Computed values

Crystal & Space group & Functional & Result \\
\hline
Hf$_{2}$GaC & R3m & SCAN+rVV10 & unit cell volume (hexagonal axes, Z = 3) 189.9 Å³; volume per atom 15.83 Å³ \\
RhSn2 & Cmce & PET-MAD-S 1.6 (machine-learned potential) & volume of the unit cell 490.0 Å³; number of formula units Z 8; volume per atom 20.42 Å³ \\